Simulation summary

According to r2SCAN+D3(BJ), Li2SeI6 [R-3] has a unit cell volume (hexagonal axes, Z = 3) of 892.8 Å³. At the DFT-LDA level, rhombohedral AuAlS<sub>2</sub> [#166] shows a unit cell volume (hexagonal axes, 12 atoms) of 223.6 Å³. At the HISS level, monoclinic HfLi<sub>2</sub>Au<sub>2</sub>Hg [#8] shows a unit cell volume of 214.3 Å³, a number of formula units Z of 2 and a volume per atom of 17.86 Å³. According to GGA-PBEsol, chalcopyrite AgInSe2 [I-42d] has a unit cell volume (16 atoms) of 435.7 Å³ and a volume per atom of 27.23 Å³. At the GGA-PBE level, cubic Ni<sub>4</sub>CuAl<sub>3</sub> [#229] shows a unit cell volume of 190.4 Å³ and a number of formula units Z of 2. According to MACE-MPA-0 (machine-learned potential), Au2Rh2Ge2Se5S3 [Cm] has a unit cell volume of 587.0 Å³ and a number of atoms in the cell of 28. According to MACE-MPA-0 (machine-learned potential), FeCo3Ni3 [P63/m] has a unit cell volume of 155.2 Å³ and a number of formula units Z of 2. According to r2SCAN meta-GGA, hexagonal LiCaSb [#194] has a unit cell volume (6 atoms) of 148.5 Å³. At the rSCAN level, tetragonal CaCu<sub>2</sub>GeS<sub>4</sub> [#121] shows a unit cell volume of 326.4 Å³ and a number of formula units Z of 2. At the r2SCAN meta-GGA level, cubic Ag<sub>3</sub>NO<sub>4</sub> [#215] shows a unit cell volume of 104.0 Å³, a number of atoms in the cell of 8 and a volume per atom of 13.00 Å³. At the r2SCAN meta-GGA level, cubic Fe<sub>3</sub>Ni<sub>2</sub>N [#213] shows a unit cell volume of 245.3 Å³, a number of atoms in the cell of 24 and a volume per atom of 10.22 Å³. According to r2SCAN meta-GGA, hexagonal Hf<sub>4</sub>C<sub>3</sub>Sb [#194] has a unit cell volume (Z = 2) of 237.3 Å³. At the r2SCAN meta-GGA level, ScRh3B [P63/mmc] shows a unit cell volume (Z = 6) of 408.9 Å³. According to PET-OMat-S+D3(BJ) (machine-learned potential), triclinic C<sub>8</sub>H<sub>26</sub>Al<sub>2</sub>N<sub>4</sub> [#2] has a unit cell volume of 329.7 Å³, a number of formula units Z of 1 and a volume per atom of 8.242 Å³. At the PET-OMat-S (machine-learned potential) level, cubic Ti [#229] shows a unit cell volume of 34.48 Å³ and a number of atoms in the cell of 2. According to MACE-MPA-0+D3(BJ) (machine-learned potential), trigonal BS [#164] has a unit cell volume of 53.89 Å³ and a number of atoms in the cell of 4.